{"compound": "La2 Ni1 O4", "space_group": "P4_2/ncm, no. 138", "system": "temperature: 300 K", "method": "r²SCAN+U", "phonon frequency at which cumulative κ_lat reaches 50% of the total [cm⁻¹]": 58, "phonon frequency at which cumulative κ_lat reaches 90% of the total [cm⁻¹]": 315}
{"compound": "Ir1 La1 Ni4", "space_group": "Cmmm, no. 65", "method": "r²SCAN", "absolute value of the spin moment μ_S at the Ir site (SOC included) [μB]": 0.19, "net spin magnetic moment including spin–orbit interaction [μB per formula unit]": 1.63}
{"compound": "S1 Sb2 Se2", "space_group": "R-3m, no. 166", "method": "r²SCAN+SOC", "remark": "The undoped crystal's own electrons and holes change the coefficient by 10 μV/K or more up to 10¹⁸ per cm³ at 300 K, up to 10¹⁹ at 600 K and up to 10²⁰ at 900 K, and the second set's often at heavier doping and lower temperature too. Those values hang on the gap, and on giving electrons and holes the same relaxation time. r2SCAN usually makes a gap too narrow. HSE06 gives these bands a gap of 0.18 eV", "thermopower S (undoped, T = 300 K) [μV/K]": -22, "thermopower S (undoped, T = 900 K) [μV/K]": 23}
{"compound": "Se3 Zr1", "space_group": "P2_1/m, no. 11", "method": "RPBE", "calculated min. direct gap [eV]": 0.75}
{"compound": "Bi4 Pd15 Rh1", "space_group": "P4/mmm, no. 123", "method": "r²SCAN", "volume per atom [Å³ per atom]": 17}
{"compound": "Mo6 S4 Se4 Sr1", "space_group": "P1, no. 1", "method": "r²SCAN", "Mo 4d PDOS per atom integrated over occupied states": 5.1, "occupied Mo 4d band centre relative to E_F [eV]": -2.54, "Se 4p PDOS per atom integrated over occupied states": 4.5, "occupied Se 4p band centre relative to E_F [eV]": -3.38, "S 3p PDOS per atom integrated over occupied states": 4.6, "occupied S 3p band centre relative to E_F [eV]": -3.69}
{"compound": "NbRhSn", "space_group": "F-43m", "system": "holes", "method": "HSE06+SOC", "(S²σ/τ)_max at room temperature [×10¹⁰ W/(m K² s)]": 55, "(S²σ/τ)_max at T = 600 K [×10¹⁰ W/(m K² s)]": 140, "(S²σ/τ)_max at T = 900 K [×10¹⁰ W/(m K² s)]": 180}
{"compound": "H6 O12 P3 Sc1", "space_group": "R3c, no. 161", "method": "r²SCAN", "second-order elastic constant C11 [GPa]": 71.5, "second-order elastic constant C12 [GPa]": 32.1, "second-order elastic constant C13 [GPa]": 42.0, "second-order elastic constant C33 [GPa]": 96.2, "second-order elastic constant C44 [GPa]": 38.6, "second-order elastic constant C14 [GPa]": -2.9}
{"compound": "Lu0.35Bi0.65VO4", "space_group": "I4_1/a, no. 88", "system": "randomly mixed alloy", "method": "r²SCAN", "average lutetium–oxygen nearest-neighbour (NN) separation [Å]": 2.34, "average bismuth–oxygen nearest-neighbour (NN) separation [Å]": 2.44}
{"compound": "Al1 Ga1 Mg2 Zr2", "space_group": "P-6m2, no. 187", "method": "r²SCAN", "average volume of magnesium atoms by Bader partitioning [Å^3]": 6.2, "average volume of zirconium atoms by Bader partitioning [Å^3]": 20.2, "average volume of gallium atoms by Bader partitioning [Å^3]": 31.9, "average volume of aluminum atoms by Bader partitioning [Å^3]": 32.2}
{"compound": "Ag4 Au1 Zn4", "space_group": "I4/mmm, no. 139", "system": "(301) surface plane", "method": "RPBE", "remark": "relaxed again to a c axis 9% longer than its try's", "RPBE ΔE_ads(*H) [eV]": 0.33, "RPBE E_ad(OH) [eV]": 0.03, "RPBE adsorption energy of H relative to that of OH [eV]": 0.30}
{"compound": "As2 Li4 Sr1", "space_group": "R-3m, no. 166", "method": "r²SCAN shifted to the HSE06 gap", "refractive index for 589 nm light polarised normal to the c axis": 3.05, "refractive index n_c at 589 nm": 3.35}